Crystal & Space group & Theory & Result \\
\hline
Ba5(BO3)3F & Pnma & r2SCAN meta-GGA & cell volume V (Z = 4) 1167 Å³; volume per atom 16.21 Å³ \\
MgAg$_2$SiTeS$_3$ & #8 & DFT (PBEsol) & cell volume (16 atoms) 368.0 Å³; volume per atom 23.00 Å³ \\
Fe-Pt-Ni compound Fe$_3$Pt$_4$Ni$_5$ & #47 & EAM (force field) & unit cell volume 143.8 Å³; number of formula units Z 1 \\
Mo$_3$O(P$_2$O$_7$)$_2$ & #59 & r2SCAN+U & cell volume (Z = 2) 570.2 Å³; volume per atom 12.96 Å³ \\